First-principles data

MnNi5Ga2 (#139) was studied in DFT-r2SCAN, where its energy above hull (E_hull) equals 72 meV/atom, its cohesive energy (E_coh) equals 4.28 eV atom⁻¹, its DOS at EF equals 0.63 per eV per atom, its γ_band equals 11.92 mJ/(mol K²) and its mass per unit volume equals 8.74 g cm⁻³. Within DFT-r2SCAN, Y8GaSe4S3 (R-3m) is found to have an energy above hull (E_hull) of 7 meV/atom, a cohesive energy (E_coh) of 5.41 eV atom⁻¹, a DOS at EF of 0.26 per eV per atom, a γ_band of 9.6 mJ/(mol K²) and a mass per unit volume of 5.33 g cm⁻³. Within DFT-r2SCAN, YPd7 (#225) is found to have an energy above hull (E_hull) of 0.0 meV/atom, a cohesive energy (E_coh) of 4.55 eV atom⁻¹, a DOS at EF of 0.90 per eV per atom, a γ_band of 16.96 mJ/(mol K²) and a mass per unit volume of 10.84 g cm⁻³. Within DFT-r2SCAN, SrCa8Mg4 (#139) is found to have an energy above hull (E_hull) of 49 meV/atom, a cohesive energy (E_coh) of 1.96 eV atom⁻¹, a DOS at EF of 0.86 per eV per atom, a γ_band of 26.4 mJ/(mol K²) and a mass per unit volume of 1.73 g cm⁻³. Zr9Pd11 (I4/m) was studied in DFT-r2SCAN, where its energy above hull (E_hull) equals 59 meV/atom, its cohesive energy (E_coh) equals 5.48 eV atom⁻¹, its DOS at EF equals 0.70 per eV per atom, its γ_band equals 33.0 mJ/(mol K²) and its mass per unit volume equals 8.98 g cm⁻³. Within DFT-r2SCAN, YRh4Al3 (#166) is found to have an energy above hull (E_hull) of 69 meV/atom, a cohesive energy (E_coh) of 5.61 eV atom⁻¹, a DOS at EF of 0.24 per eV per atom, a γ_band of 4.64 mJ/(mol K²) and a mass per unit volume of 8.06 g cm⁻³. Nb4MoS10 (R3m) was studied in r2SCAN+rVV10, where its energy above hull (E_hull) equals 15 meV/atom, its cohesive energy (E_coh) equals 5.42 eV atom⁻¹, its DOS at EF equals 0.44 per eV per atom, its γ_band equals 15.6 mJ/(mol K²) and its mass per unit volume equals 4.51 g cm⁻³. Within r2SCAN+rVV10, MnTaTe5 (#63) is found to have an energy above hull (E_hull) of 22 meV/atom, a cohesive energy (E_coh) of 3.83 eV atom⁻¹, a DOS at EF of 0.20 per eV per atom, a γ_band of 3.29 mJ/(mol K²), a mass per unit volume of 7.40 g cm⁻³ and an energy of formation including the spin-orbit interaction of -0.348 eV atom⁻¹.